PBEsol gives AcBr₂I in Cmcm ([010] axis strained by +3%, remaining dimensions unchanged) a lowest optical phonon at the zone centre (negative if imaginary) of 39.69 cm⁻¹, a mean electronic relative permittivity of 4.798 and a long-wavelength refractive index (mean over directions) of 2.190.